Task: estimate the r²SCAN result for hexagonal Zr$_2$Ti$_3$Ir in P6$_3$/mmc.
Answer: CIELAB lightness 79, CIE 1976 a* coordinate 5, CIELAB b* 6 and chroma (C*$_{ab}$) 8

Task: estimate the r²SCAN result for CaZn4Ga3 in P4/mmm.
Answer: CIELAB lightness 75, CIE 1976 a* coordinate -1, CIELAB b* -9 and chroma (C*$_{ab}$) 9

Task: estimate the r²SCAN result for hexagonal Mg$_3$Ni$_2$AuIn$_3$ in P$\bar{6}$2m.
Answer: CIELAB lightness 81, CIE 1976 a* coordinate 2, CIELAB b* -6 and chroma (C*$_{ab}$) 7

Task: estimate the r²SCAN result for Sr5Mg3 in P4/mmm.
Answer: CIELAB lightness 77, CIE 1976 a* coordinate 12, CIELAB b* -2 and chroma (C*$_{ab}$) 12

Task: estimate the r²SCAN result for orthorhombic SrPd$_2$P$_4$ in Fddd.
Answer: CIELAB lightness 70, CIE 1976 a* coordinate -3, CIELAB b* 4 and chroma (C*$_{ab}$) 5

Q: What does r²SCAN give for rhombohedral Sr$_2$Au$_9$Bi in R$\bar{3}$m?
A: The CIELAB lightness is 81, the CIE 1976 a* coordinate is 4, the CIELAB b* is 3 and the chroma (C*$_{ab}$) is 5.

Q: What does r²SCAN give for hexagonal La$_6$RuGe$_2$ in P$\bar{6}$2m?
A: The CIELAB lightness is 78, the CIE 1976 a* coordinate is 0.00, the CIELAB b* is 0.00 and the chroma (C*$_{ab}$) is 1.

Task: estimate the r²SCAN result for monoclinic Mg$_5$Zn in Cm.
Answer: CIELAB lightness 96, CIE 1976 a* coordinate 0.00, CIELAB b* 0.00 and chroma (C*$_{ab}$) 0.00